At the r²SCAN+rVV10 level, Ba<sub>3</sub>OSe<sub>2</sub> (space group C2/c, no. 15) shows an effective mass of electrons at an angle of 13° to the normal of the (100) plane of 0.73 m0, an electron effective mass at 13° from the c axis of 1.9 m0 and a m<sub>e</sub>* along b of 4.6 m0. According to r2SCAN, TlFeVS<sub>3</sub> (space group P2<sub>1</sub>/m, no. 11) has a m<sub>e</sub>* along b of 2.5 m0, a m<sub>e</sub>* at 11° from [10−1] of 4.9 m0 and an effective mass of electrons in the [101] direction of 11 m0.